Computed values

Crystal & Space group & Functional & Result \\
\hline
La4Cu6MnS10 & #2 & LAK & volume of the unit cell 431.1 Å³; number of atoms in the cell 21; volume per atom 20.53 Å³ \\
Fe2CoNi & #47 & EAM (force field) & volume of the unit cell (4 atoms) 45.48 Å³ \\
Y3Au2Ge & #123 & DFT (PBEsol) & volume of the unit cell 133.4 Å³; number of atoms in the cell 6 \\
hexagonal-diamond germanium & - & DFT (PBE) & volume of the unit cell 95.45 Å³; number of atoms in the cell 4 \\
Pt2NiCo3 & #12 & hybrid DFT (HSE06) & volume of the unit cell 159.6 Å³; number of formula units Z 2 \\
Cs2H2P2O7 & C2/c & DFT (r2SCAN) & volume of the unit cell 828.9 Å³; number of formula units Z 4; volume per atom 15.94 Å³ \\
ordered Ba0.5Sr0.5B6 & #225 & DFT (r2SCAN) & volume of the unit cell (56 atoms) 605.4 Å³ \\
Li2Sn & #225 & DFT (PBEsol) & volume of the unit cell (Z = 4) 273.8 Å³ \\
SrZrN2 & #122 & PET-MAD-S 1.6 (machine-learned potential) & volume of the unit cell 282.7 Å³; number of formula units Z 4 \\
Fe3Ir4Ga & #229 & DFT (r2SCAN) & volume of the unit cell 215.7 Å³; number of atoms in the cell 16 \\
ordered Cd0.25Zn0.25Hg0.5Se0.25Te0.75 & #8 & N12 & volume of the unit cell 508.4 Å³; number of atoms in the cell 16 \\
NiAs-type nickel(II) telluride & - & DFT (PBEsol) & volume of the unit cell 70.72 Å³; number of formula units Z 2; volume per atom 17.68 Å³ \\
PrC12Br2 & #69 & r²SCAN+rVV10 & volume of the unit cell (Z = 8) 1704 Å³ \\
In4NAs2Bi & #160 & DFT (r2SCAN) & volume of the unit cell (hexagonal axes, Z = 3) 651.5 Å³ \\
CSe2 & Pnma & rVV10 & volume of the unit cell 337.4 Å³; number of formula units Z 4 \\
cryolite-type sodium hexafluoroyttrate & - & DFT (PBEsol) & volume of the unit cell 284.4 Å³; number of atoms in the cell 20 \\
orthorhombic TiNiSi & - & DFT (PBEsol) & volume of the unit cell (Z = 4) 153.5 Å³; volume per atom 12.80 Å³ \\
LiLuNiSn & #216 & hybrid DFT (HSE06) & volume of the unit cell 266.8 Å³; number of formula units Z 4 \\
Ni2SeTe2 & #2 & DFT (r2SCAN) & volume of the unit cell 206.2 Å³; number of formula units Z 2; volume per atom 20.62 Å³ \\
LaH2Br & #166 & PET-OMat-S+D3(BJ) (machine-learned potential) & volume of the unit cell (hexagonal axes) 434.9 Å³; number of atoms in the cell 24 \\
NaBaAs & #129 & PET-OMat-S (machine-learned potential) & volume of the unit cell 186.2 Å³; number of formula units Z 2; volume per atom 31.03 Å³ \\
ordered ZnS0.25Se0.5Te0.25 & #65 & SevenNet-l3i5 (machine-learned potential) & volume of the unit cell 315.7 Å³; number of atoms in the cell 16 \\
Ba3Th3MoSb2 & #189 & DFT (PBEsol) & volume of the unit cell 299.7 Å³; number of formula units Z 1; volume per atom 33.30 Å³ \\
ordered CdTe0.25Se0.75 & #8 & PET-OMAD-S (machine-learned potential) & volume of the unit cell 473.7 Å³; number of atoms in the cell 16; volume per atom 29.61 Å³ \\
Ca3HoPd4 & #229 & DFT (r2SCAN) & volume of the unit cell 337.6 Å³; number of atoms in the cell 16; volume per atom 21.10 Å³ \\
AuSn2Sb & #12 & hybrid DFT (HSE06) & volume of the unit cell (8 atoms) 205.6 Å³ \\
Sn4S7O & #1 & MACE-MPA-0 (machine-learned potential) & volume of the unit cell 344.4 Å³; number of formula units Z 1 \\
Sr2CaO3 & #164 & DFT (PBEsol) & volume of the unit cell 94.73 Å³; number of atoms in the cell 6; volume per atom 15.79 Å³ \\
Ho9Ti6TaO28 & Cm & DFT (r2SCAN) & volume of the unit cell 1061 Å³; number of formula units Z 2; volume per atom 12.06 Å³ \\
L11 NiCu & #166 & DFT (PBEsol) & volume of the unit cell (hexagonal axes, Z = 3) 64.55 Å³ \\
La2NiOsO6 & #14 & DFT (PBE) & volume of the unit cell (Z = 2) 254.4 Å³ \\
Ge2PtSe3S3 & #8 & r²SCAN+rVV10 & volume of the unit cell (18 atoms) 383.9 Å³ \\